DFT results

[r2SCAN] AlB₂Mn₂ MAB phase (remark: other calculations of this phase find no net moment): total spin moment per formula unit = 0.9 μB
[HSE06] ZrTiRu4Ge2 in P4/mmm: total spin moment per formula unit = 0.00 μB
[r2SCAN] BiNi₉ in P3̄ (remark: the magnetic order is undecided): magnetic moment = 6.16 μB per formula unit
[TM] CoRu₅Sn₆ in C2/m (remark: doubtful; another spin order may be lower): net moment = 3.50 μB/formula unit
[PBEsol] BaVZnF6 in P312 (remark: another spin order may be lower): magnetic moment = 3.00 μB/formula unit
[r²SCAN+rVV10] Cs₂Na₂NpS₄ in C2/m: magnetic moment = 0.00 μB per formula unit
[r2SCAN] AlCo₄Mn₃ in Im3̄m: magnetic moment per formula unit = 12.09 μB
[BEEF-vdW] τ-AlMn (remark: other calculations of this phase find no net moment): total spin moment = 2.36 μB per formula unit
[r2SCAN] Y6Se5S in C2/m: magnetic moment per formula unit = 0.00 μB
[LDA] La₄Mn₂Ni₃Pt₃Si₈ in C2 (remark: another spin order may be lower): net moment = 4.80 μB/formula unit
[r2SCAN] Ta3Nb6H5O7 in P4/mmm: magnetic moment = 0.00 μB per formula unit
[r2SCAN] Fe₂Si₂Zr in I4/mmm: total spin moment per formula unit = 0.00 μB